Rh$_4$AuIn$_3$ intermetallic [P4/mmm]
functional: r2SCAN
shear modulus μ: 61.2 GPa
elastic modulus: 165 GPa
negative ratio of transverse to axial strain: 0.35
calculated density: 12.2 g/cm^3
modulus of hydrostatic compression: 178 GPa
A$_U$: 1.8

Pb$_2$Te$_3$O$_8$ [Cmcm]
functional: r2SCAN
shear modulus μ: 24 GPa
elastic modulus: 60 GPa

tin tungsten oxide Sn$_3$W$_2$O$_9$ [P$\bar{1}$]
functional: r2SCAN
shear modulus μ: 10 GPa
elastic modulus: 25 GPa

BaLa$_2$Ir intermetallic [R3m]
functional: r2SCAN
shear modulus μ: 8.8 GPa
elastic modulus: 23.2 GPa
negative ratio of transverse to axial strain: 0.32
calculated density: 6.18 g/cm^3
modulus of hydrostatic compression: 20.0 GPa
A$_U$: 1.2

ZrWMo [Imma]
functional: r2SCAN
shear modulus μ: 76 GPa
elastic modulus: 204 GPa

Ag3Bi3GeS8 [R-3m]
functional: r2SCAN
shear modulus μ: 20.8 GPa
elastic modulus: 56.1 GPa
negative ratio of transverse to axial strain: 0.35
calculated density: 6.18 g/cm^3
modulus of hydrostatic compression: 60.3 GPa
A$_U$: 1.0

AgAuF4 [C2/c]
functional: r2SCAN+rVV10
shear modulus μ: 12.6 GPa
elastic modulus: 34.6 GPa
negative ratio of transverse to axial strain: 0.37
calculated density: 7.79 g/cm^3
modulus of hydrostatic compression: 39.1 GPa
A$_U$: 3.5

Co4PdSe8 [F-43m]
functional: r2SCAN
shear modulus μ: 23.0 GPa
elastic modulus: 62.5 GPa
negative ratio of transverse to axial strain: 0.36
calculated density: 6.52 g/cm^3
modulus of hydrostatic compression: 74.9 GPa
A$_U$: 0.97

Zr$_2$Ir$_3$Pt$_3$ intermetallic [Pmmm]
functional: r2SCAN
shear modulus μ: 146 GPa
elastic modulus: 371 GPa
negative ratio of transverse to axial strain: 0.27
calculated density: 17.7 g/cm^3
modulus of hydrostatic compression: 267 GPa
A$_U$: 0.23

YCr(BO$_3$)$_2$ [R$\bar{3}$]
functional: r2SCAN+U
shear modulus μ: 78 GPa
elastic modulus: 205 GPa

C$_2$H$_8$Cl$_2$MnN$_4$O$_2$ [Iba2]
functional: r2SCAN+rVV10
shear modulus μ: 9.5 GPa
elastic modulus: 24.8 GPa
negative ratio of transverse to axial strain: 0.31
calculated density: 2.04 g/cm^3
modulus of hydrostatic compression: 20.7 GPa
A$_U$: 1.9

Zr4C3As [P63/mmc]
functional: r2SCAN
shear modulus μ: 135 GPa
elastic modulus: 329 GPa
negative ratio of transverse to axial strain: 0.22
calculated density: 6.70 g/cm^3
modulus of hydrostatic compression: 196 GPa
A$_U$: 0.07